According to r2SCAN, Ca2Ir2Sn [C2/c] has an E_f of -0.65 eV atom⁻¹.

According to r2SCAN, 57R-silicon carbide has a largest linear electro-optic coefficient of 0.29 pm/V, a max. electro-optic FOM (n³r) of 4.92 pm/V and a maximum n³r/ε with ε along the applied field of 0.50 pm/V.

At the r2SCAN+U and HSE06 level, rhombohedral NiSc₂SnO₆ [R3] shows an elastic constant C11 of 306 GPa, an elastic constant C12 of 156 GPa, an elastic constant C13 of 123 GPa, an elastic constant C33 of 257 GPa, an elastic constant C44 of 80.7 GPa and an elastic constant C14 of 4.5 GPa.

According to r2SCAN+rVV10 with HSE06 band edges, a Nb-for-Zr substitution in rhombohedral Sc₃In₃ZrSe₈ [R-3m] (optimal growth conditions for forming the defect) (remark: further charges may be stable) has a formation energy (charge -1, Fermi level at VBM) of 1.03 eV and a formation energy (charge -2, Fermi level at VBM) of 1.23 eV.

According to r2SCAN, TiPdCd [P4/nmm] has a color coordinate L* of 84, an a* of 1, a b* value of 8 and a chroma (C*_ab) of 8.

According to PBEsol, Au5CuNi3 [Fmm2] has an E_f of 0.05 eV atom⁻¹.

According to r2SCAN, V2Pt9Au [P4/mmm] has a volume of 15.1 Å3/atom.

According to r2SCAN+rVV10, triclinic AuSiF₆ [P-1] has a volume of 12.0 Å3/atom.